Calculated properties

Q: What does r²SCAN give for AgIn$_2$AsS$_2$ [I$\bar{4}$m2]?
A: The e-ph coupling parameter for 0.1 doped holes per atom using the r²SCAN functional is 0.27, the logarithmic average phonon frequency ω$_{log}$ at 0.1 holes per atom in r2SCAN is 8.5 meV, the superconducting critical temperature T$_c$ at a hole doping of 0.1 per atom (anisotropic theory, r2SCAN) is 0.0 K and the r2SCAN superconducting transition temperature at a doping of 0.1 holes per atom is 0.0 K.